First-principles data

MoPt₃ [Pm3̄m], -0.75% biaxial strain parallel to (001) / MEAM (force field) / cell volume per atom: 14.8 Å³ per atom
CuFeCr₄Se₈ [F4̄3m] / DFT (r2SCAN) (remark: without scattering by electrons or spins) / phononic thermal conductivity κph parallel to the crystallographic a axis at 300 K from the BTE at the r2SCAN level: 10.00 W m⁻¹ K⁻¹ / lattice contribution to the thermal conductivity along b at 300 K (Boltzmann transport, r2SCAN meta-GGA): 10.00 W m⁻¹ K⁻¹ / lattice thermal conductivity along the c axis at 300 K (BTE, r2SCAN): 10.00 W m⁻¹ K⁻¹ / mean κ_lat at 300 K with no phonon–isotope scattering (r2SCAN phonon BTE): 10.20 W m⁻¹ K⁻¹ / largest principal value of the r2SCAN BTE lattice thermal conductivity tensor at 300 K: 10.00 W m⁻¹ K⁻¹